Mg2Al4ZrSiN8 (space group No. 6) was studied in r2SCAN, where its unit cell volume (16 atoms) equals 180.6 Å³.
Within r²SCAN0, marcasite-type RuAs2 (space group Pnnm) is found to have a unit-cell volume of 98.34 Å³ and a number of formula units Z of 2.